First-principles data

La2Al2Sn (Cmcm), (010) surface
functional: r2SCAN
r2SCAN molecular adsorption energy of NH$_{3}$: -0.64 eV